Simulation summary

1. Hf2ZnC [P63/mmc], Si substituting for C, 1 in 8: r²SCAN+SOC density of states within about 0.4 eV of the Fermi level 0.541 states/eV per atom
2. trigonal Mo3S2Te6Ti [P3m1, #156], Bi substituting for Te (Bi_Te) (site 1 of 6), sublattice concentration 1/24: r²SCAN+rVV10 lattice constant a 3.459 Å, lattice constant c 27.63 Å, mean distance from the doped site to its 3 nearest neighbours 2.992 Å, change in volume per atom -0.213 %
3. tetragonal AgKSe [P4/nmm, #129]: HSE06+SOC undoped Seebeck coefficient (a, 900 K) -368 μV/K, undoped Seebeck coefficient (c, 900 K) -829 μV/K
4. TaFe [Pm-3m]: r²SCAN mean Bader basin volume (Ta) 14.7 Å³, mean Bader basin volume (Fe) 14.1 Å³
5. tetragonal CuF8Fr2 [I4/mmm, #139]: r²SCAN field gradient Vzz (Fr) 0.91 ×10²¹ V/m², field gradient's asymmetry (Fr) 0.00, field gradient Vzz (Cu) -13.1 ×10²¹ V/m², field gradient's asymmetry (Cu) 0.00, quadrupole coupling size (Cu) 69.9 MHz, highest NQR line (Cu) 34.9 MHz
6. trigonal HgSe7 [P3121, #152]: HSE06 calculated least direct gap 1.99 eV
7. film of largely disordered Al3Os on amorphous Al2O3: r²SCAN with HSE06 band edges (remark: a learned potential made the glass; doubtful) hole barrier 4.614 eV
8. tetragonal Al3Mn4Ti [P4/mmm, #123]: r²SCAN mean Bader basin volume (Ti) 10.8 Å³, mean Bader basin volume (Mn) 16.4 Å³, mean Bader basin volume (Al) 12.4 Å³
9. monoclinic Al2O3(100) on a tetragonal InGaP2(001) [zincblende (100)] substrate: r²SCAN+rVV10 with HSE06 band edges valence offset (film less substrate) -3.56 eV, conduction offset (film less substrate) 1.30 eV
10. (101)-oriented orthorhombic NiRuSc surface [Imma, #74], outermost layer a half-occupied layer of Ni, subsurface Sc: r²SCAN work function 3.0 eV
11. tetragonal BCaNPd [P4/nmm, #129], +2% biaxial strain parallel to (110): HSE06 (remark: doubtful) energy relative to the unstrained cell 8.396 meV/atom
12. orthorhombic As4Ba3In2 [Pnnm, #58]: r²SCAN+rVV10 shear modulus 23.5 GPa, Young's modulus 58.9 GPa, Poisson ratio 0.25, density 5.39 g/cm³, hydrostatic bulk modulus 36.9 GPa, universal anisotropy index 1.1
13. Ho2Mo2C3 [C2/m]: r²SCAN field gradient Vzz (Mo) -8.62 ×10²¹ V/m², field gradient's asymmetry (Mo) 0.18, quadrupole coupling size (Mo) 4.59 MHz, highest NQR line (Mo) 1.37 MHz
14. orthorhombic In4MgSc5 [Pmmm, #47]: r²SCAN magnetic moment 0.0 μB per atom
15. 6H-perovskite Ba3HoO9Ru2: r²SCAN electron density of states mass 14 m_e, effective density of conduction states at 300 K 1.4e+21 per cm³, distance to the next conduction band of its spin 0.00 eV, hole mass 4.5 m_e, hole density of states mass 6.0 m_e, effective density of valence states at 300 K 3.7e+20 per cm³
16. tetragonal In2La2Sc [P4/mbm, #127]: r²SCAN mean spins with what they induce (Sc) 0.69 μB
17. orthorhombic NiP3Si2 [Imm2, #44], uniaxially strained by +1% along [100]: PBEsol+DMFT largest lasting moment of a d shell in the paramagnet 0.099 μB, largest instantaneous moment of a d shell 0.986 μB, mass enhancement of the quasiparticles 1.263
18. trigonal Al2La3NiO9 [P-3m1, #164]: r²SCAN+U electrons per atom (filled shells, La 5d) 1.1, band centre from the Fermi level (filled shells, La 5d) -3.43 eV, electrons per atom (filled shells, La 4f) 0.2, band centre from the Fermi level (filled shells, La 4f) -2.41 eV, electrons per atom (filled shells, Ni 3d) 8.0, band centre from the Fermi level (filled shells, Ni 3d) -3.67 eV
19. junction between Ga0.9375In0.0625Sb and AlSb0.875P0.125 on GaSb(001): HSE06+SOC electron barrier from the first layer into the second 0.373 eV, hole barrier from the first layer into the second 0.518 eV, calculated first layer's gap 0.499 eV, calculated second layer's gap 1.390 eV
20. cubic Ga3Rh8Y3 [Pm-3m, #221]: r²SCAN calculated band gap 0.0 eV
21. monoclinic CrCl3 (chromic chloride) [C2/m, #12], temperature: 300 K: r²SCAN+U+rVV10 lattice thermal conductivity 7.9 W/(m K), isotopically pure lattice thermal conductivity 8.1 W/(m K), lattice thermal conductivity in 100 nm grains 5.4 W/(m K), lattice thermal diffusivity 4.7 mm²/s, isochoric heat capacity 1.67 MJ/(m³ K), heat capacity weighted anharmonic linewidth percent of frequency 0.81
22. tetragonal BaSe3 (barium triselenide) [P-421m, #113]: r²SCAN+rVV10 mean Bader charge (Ba) 1.45 e, mean Bader charge (Se) -0.48 e
23. cubic Ba2FeTaO6 (barium iron tantalate) [Fm-3m, #225], all spins aligned parallel: HSE06 calculated band gap 2.8 eV
24. orthorhombic GaPuSb2 [C2221, #20]: r²SCAN density 8.86 g/cm³, energy above competing phases 41 meV/atom, cohesive energy 3.38 eV/atom, states at Fermi level 0.33 per eV per atom
25. rhombohedral AgInS2 (silver indium disulfide) [R-3m, #166]: r²SCAN static dielectric constant 25
26. monoclinic GeSb2Sc6Te3 [C2/m, #12]: r²SCAN colour CIELAB (L*) 68, colour CIELAB (a*) 1, colour CIELAB (b*) 2, colour CIELAB (C*) 2
27. monoclinic AgFeY3 [P21/m, #11]: r²SCAN (remark: metallic, and in good metals electrons carry most of the heat) bulk over shear modulus 2.53, longitudinal sound speed 3.91 km/s, transverse sound speed 1.99 km/s, mean sound speed 2.23 km/s, Debye temperature 226 K, minimum lattice thermal conductivity 0.51 W/(m K)
28. CuCo3Al2 [P4/mmm]: PBEsol+DMFT largest lasting moment of a d shell in the paramagnet 0.375 μB, largest instantaneous moment of a d shell 1.418 μB, mass enhancement of the quasiparticles 1.644
29. monoclinic V2O5 (divanadium pentoxide) [Cc, #9], neutral O vacancy (Vac_O) (site 4 of 5), 28-atom supercell: LC-ωPBE calculated gap between filled and empty levels 6.500 eV, net spin moment of the cell 2 μB, largest spin moment on one atom 0.735 μB
30. hexagonal Co3Sc2Sn [P63/mmc, #194]: r²SCAN unscreened plasma energy of free electrons 2.70 eV, least unscreened plasma energy over polarisations 2.21 eV, lowest plasmon 15.44 eV, plasmonic quality −ε1/ε2 at 633 nm 0.12, sunlight absorbed by an opaque piece 42 %, daylight through a 10 nm film 24 %
31. monoclinic CrMnS4V [Cm, #8]: r²SCAN plasma frequency 0.25 eV, rms Fermi velocity 1.04 ×10⁵ m/s, resistivity times mean free path 886 ×10⁻¹⁶ Ω m², lowest plasma frequency 0.22 eV, highest plasma frequency 0.29 eV, resistivity times mean free path along best axis 714 ×10⁻¹⁶ Ω m²
32. K2GeSeS2 [P-1]: r²SCAN+rVV10 shifted to the HSE06 gap refractive index at 589 nm (at 12° from a) 1.98, refractive index at 589 nm (at 32° from c) 2.10, refractive index at 589 nm (at 32° from b) 2.16